Compound, Space group, Functional, Result
SrFeOS, P2_1/m, r2SCAN, mean Fe spin moment together with the spin it induces in its surroundings 4 Bohr magnetons
In2ZrBr4Cl2, C2/m, r2SCAN with spin–orbit coupling, r2SCAN+SOC band gap 2.27 eV